When Na4BeBr6 (Cc) is calculated with r2SCAN+rVV10, the E_hull is 54 meV per atom, the cohesive energy is 3.14 eV per atom and the D_calc is 3.02 g/cc. We ran r²SCAN on ZrMn4Pt15 (P4/mmm) and found that its atomic volume is 15.2 A^3/atom.